DFT results

At the r2SCAN level, NaSr₃BiO₆ (space group R3̄c) shows a unit cell volume (hexagonal axes, 66 atoms) of 1008 Å³ and a volume per atom of 15.27 Å³. At the r²SCAN+rVV10 level, CuPdTi2Se4 (space group C2/m) shows a unit cell volume of 285.1 Å³ and a number of atoms in the cell of 16. At the LDA level, CdZnSeTe (space group R3m) shows a unit cell volume (hexagonal axes) of 321.9 Å³ and a number of formula units Z of 3. At the PET-OMat-S (machine-learned potential) level, Cd₂WNbN₄ (space group P6̄m2) shows a unit cell volume (8 atoms) of 94.88 Å³ and a volume per atom of 11.86 Å³. According to r2SCAN, Ta4VN5 (space group P63/mmc) has a unit cell volume (Z = 2) of 208.6 Å³. At the r2SCAN level, UIr₂BeSi (space group P4/nmm) shows a unit cell volume of 156.2 Å³ and a number of atoms in the cell of 10. At the r2SCAN level, PbZrO₃ (space group P4mm) shows a unit cell volume (Z = 1) of 73.17 Å³ and a volume per atom of 14.63 Å³. At the r²SCAN+rVV10 level, MgCr2MoO6 (space group R3) shows a unit cell volume (hexagonal axes, Z = 3) of 303.0 Å³ and a volume per atom of 10.10 Å³. At the r2SCAN level, YLuZn₂P₂O₂ (space group P2/m) shows a unit cell volume (Z = 2) of 257.8 Å³. At the PBE level, rhombohedral Sb (space group R3̄m) shows a unit cell volume (hexagonal axes) of 191.6 Å³, a number of atoms in the cell of 6 and a volume per atom of 31.94 Å³. According to r²SCAN+rVV10, KIr₄GaAl₂Ge (space group P4/nmm) has a unit cell volume of 302.0 Å³ and a number of formula units Z of 2. According to PBEsol, KLi₂As (space group R3̄m) has a unit cell volume (hexagonal axes) of 278.8 Å³ and a number of atoms in the cell of 12. At the r2SCAN level, Mg₄Au₅Al (space group P4/mmm) shows a unit cell volume of 172.0 Å³, a number of formula units Z of 1 and a volume per atom of 17.20 Å³. At the PBE level, MgCoGa₂ (space group P4̄2₁m) shows a unit cell volume of 274.7 Å³ and a number of atoms in the cell of 16. At the r2SCAN level, Cs3PdH3 (space group P4/mmm) shows a unit cell volume (7 atoms) of 202.2 Å³ and a volume per atom of 28.88 Å³. According to r²SCAN+U, Ag₂CuFeO₄ (space group C2/m) has a unit cell volume of 199.0 Å³ and a number of formula units Z of 2. According to HISS, PtCuZn (space group I4mm) has a unit cell volume (6 atoms) of 80.37 Å³. At the HSE06+D3 level, Na₂SeS₄ (space group C2/c) shows a unit cell volume (Z = 8) of 1211 Å³. At the optB86b-vdW level, POBrCl₄ (space group Cm) shows a unit cell volume of 405.9 Å³ and a number of atoms in the cell of 14. According to N12, InAuO₂ (space group P6₃/mmc) has a unit cell volume of 117.0 Å³ and a number of formula units Z of 2. At the r2SCAN level, Mg₂Cu₃Zn (space group R3̄m) shows a unit cell volume (hexagonal axes, Z = 3) of 259.7 Å³ and a volume per atom of 14.43 Å³. According to revTPSS, TiVGe (space group P6̄2m) has a unit cell volume of 133.2 Å³, a number of formula units Z of 3 and a volume per atom of 14.80 Å³. According to r2SCAN, CaMg₂Te₃ (space group P3̄m1) has a unit cell volume of 169.7 Å³ and a number of formula units Z of 1. At the HSEsol level, MgTe2O5 (space group Pbcn) shows a unit cell volume of 452.5 Å³ and a number of formula units Z of 4. At the rev-vdW-DF2 level, Ga₂Se₅ (space group C2/m) shows a unit cell volume (14 atoms) of 349.3 Å³. According to HSE06+D3, rock-salt KBr (space group Fm-3m) has a unit cell volume of 272.6 Å³ and a number of atoms in the cell of 8. According to HSE06, CsK₂CdF₅ (space group Immm) has a unit cell volume of 359.7 Å³ and a number of formula units Z of 2. According to rVV10, InSbS₃ (space group C2/m) has a unit cell volume (Z = 4) of 506.2 Å³. At the PBEsol level, Ta₂PtCoCu₂Al₂ (space group P4̄m2) shows a unit cell volume of 111.6 Å³ and a number of formula units Z of 1. At the PBEsol level, MgCd₂BiClI₂ (space group Pm) shows a unit cell volume (Z = 1) of 266.4 Å³. At the PBEsol level, LaPdSi (space group P6̄m2) shows a unit cell volume of 65.25 Å³, a number of formula units Z of 1 and a volume per atom of 21.75 Å³. According to r2SCAN, Co₃AlSi₅ (space group C2/c) has a unit cell volume (Z = 4) of 462.7 Å³.